Computed values

Pb1 Se3 Sr2 (No. 164) by LDA → unit cell volume 171.0 Å³, number of atoms in the cell 6, volume per atom 28.50 Å³
Ag1 Na1 Se1 (No. 216) by r2SCAN → unit cell volume 274.4 Å³, number of atoms in the cell 12
GaNbO4 (Cmcm) by PBEsol → unit cell volume (24 atoms) 300.8 Å³
Al1 B3 Co8 (No. 89) by PBEsol → unit cell volume 109.7 Å³, number of atoms in the cell 12, volume per atom 9.140 Å³
Se2 Sn1 Ta1 (No. 187) by r2SCAN → unit cell volume 94.55 Å³, number of formula units Z 1
Li1 Mg1 O4 V1 (No. 63) by r2SCAN → unit cell volume 299.6 Å³, number of formula units Z 4
Ga2 S4 Zn1 (No. 111) by r2SCAN → unit cell volume 145.1 Å³, number of formula units Z 1
Au1 Ni5 Se8 (No. 216) by r2SCAN → unit cell volume (56 atoms) 1048 Å³